First-principles data

La₁₅Mg₄Al (space group P4/mmm, #123) by r²SCAN => unit cell volume (20 atoms) 667.6 Å³